CaMg2GaN3 (#8) / DFT-r2SCAN / conventional cell volume (Z = 2) 181.6 Å³ / volume per atom 12.97 Å³